DFT results

1. C3H5N5O3Zn in Cc: r2SCAN+rVV10 and r2SCAN peak center of the strongest Raman line 719 cm⁻¹, percentage contribution of the strongest mode to the total integrated Raman intensity 11, Raman efficiency (strongest line) 55 ×10⁻⁹ per cm per sr, Raman scattering efficiency integrated over the whole spectrum 490 ×10⁻⁹ per cm per sr, average electronic permittivity εel 2.79